Calculated properties

Calculations on rhombohedral Ga₂Ni₁₅Y₂ [R3̄m] with r²SCAN yield an energy above hull of 64 meV/atom, a cohesive energy of 4.64 eV/atom, a states at Fermi level of 0.85 per eV per atom, an unenhanced Sommerfeld coefficient of 38.2 mJ/(mol K²) and a density of 8.33 g/cm³.

With r²SCAN, we obtain for Fe14IrZn [Cmmm] an energy above hull of 13 meV/atom, a cohesive energy of 4.66 eV/atom, a states at Fermi level of 0.48 per eV per atom, an unenhanced Sommerfeld coefficient of 18.1 mJ/(mol K²), a density of 8.93 g/cm³ and a formation energy with spin-orbit coupling of -0.043 eV/atom.

With r²SCAN, we obtain for TiVW [P4/nmm] an energy above hull of 77 meV/atom, a cohesive energy of 5.75 eV/atom, a states at Fermi level of 1.13 per eV per atom, an unenhanced Sommerfeld coefficient of 8.01 mJ/(mol K²), a density of 10.18 g/cm³ and a formation energy with spin-orbit coupling of 0.029 eV/atom.

Calculations on tetragonal AgPd₇P₂ [I4/mmm] with r²SCAN yield an energy above hull of 53 meV/atom, a cohesive energy of 4.22 eV/atom, a states at Fermi level of 0.46 per eV per atom, an unenhanced Sommerfeld coefficient of 10.8 mJ/(mol K²) and a density of 9.93 g/cm³.

With r²SCAN, we obtain for Co7Rh [P-6m2] an energy above hull of 39 meV/atom, a cohesive energy of 4.78 eV/atom, a states at Fermi level of 0.75 per eV per atom, an unenhanced Sommerfeld coefficient of 14.08 mJ/(mol K²) and a density of 9.59 g/cm³.

Calculations on monoclinic Ni₂Ba₃Sb₄ [C2/m] with r2SCAN+rVV10 yield an energy above hull of 114 meV/atom, a cohesive energy of 3.85 eV/atom, a states at Fermi level of 0.50 per eV per atom, an unenhanced Sommerfeld coefficient of 10.71 mJ/(mol K²), a density of 5.93 g/cm³ and a formation energy with spin-orbit coupling of -0.775 eV/atom.

With r²SCAN, we obtain for monoclinic PtBa₈P₂ [C2/m] an energy above hull of 69 meV/atom, a cohesive energy of 3.32 eV/atom, a states at Fermi level of 0.47 per eV per atom, an unenhanced Sommerfeld coefficient of 12.1 mJ/(mol K²), a density of 4.34 g/cm³ and a formation energy with spin-orbit coupling of -0.695 eV/atom.

Calculations on rhombohedral Fe₂Mn₇Hf₃ [R3̄m] with r²SCAN yield an energy above hull of 128 meV/atom, a cohesive energy of 4.28 eV/atom, a states at Fermi level of 0.70 per eV per atom, an unenhanced Sommerfeld coefficient of 19.7 mJ/(mol K²), a density of 9.66 g/cm³ and a formation energy with spin-orbit coupling of -0.034 eV/atom.

With r²SCAN, we obtain for tetragonal ordered YIn₀.₅Ga₄.₅ [P4/mmm] an energy above hull of 129 meV/atom, a cohesive energy of 3.28 eV/atom, a states at Fermi level of 0.43 per eV per atom, an unenhanced Sommerfeld coefficient of 6.06 mJ/(mol K²) and a density of 6.51 g/cm³.

With r²SCAN, we obtain for Mn2Fe2Ni2GaAl [P-4m2] an energy above hull of 112 meV/atom, a cohesive energy of 4.15 eV/atom, a states at Fermi level of 0.58 per eV per atom, an unenhanced Sommerfeld coefficient of 10.88 mJ/(mol K²) and a density of 7.53 g/cm³.

With r²SCAN, we obtain for cubic GaRhLi₂ [F4̄3m] an energy above hull of 0.0 meV/atom, a cohesive energy of 3.35 eV/atom, a states at Fermi level of 0.31 per eV per atom, an unenhanced Sommerfeld coefficient of 2.92 mJ/(mol K²) and a density of 5.91 g/cm³.

Calculations on rhombohedral V₃Ti₃Sb₂ [R32] with r²SCAN yield an energy above hull of 53 meV/atom, a cohesive energy of 4.47 eV/atom, a states at Fermi level of 1.08 per eV per atom, an unenhanced Sommerfeld coefficient of 20.32 mJ/(mol K²), a density of 6.84 g/cm³ and a formation energy with spin-orbit coupling of -0.325 eV/atom.